## RhSn2 [I4/mcm], compare: structure
PBE against the same structure results
PBE energy above the lower-lying structure in the trial's report: 12 meV/atom